{"formula": "Mn₂Sn₃O₈", "sg": "No. 12", "xc": "r²SCAN+U", "Neel temperature [K]": 4.3, "mean field temperature [K]": 13, "Curie Weiss temperature [K]": 1.5}
{"formula": "C₁₀H₈MnN₆O₄S₂", "sg": "No. 2", "xc": "r²SCAN+rVV10", "Neel temperature [K]": 46, "mean field temperature [K]": 115, "Curie Weiss temperature [K]": -115, "magnon bandwidth [meV]": 12}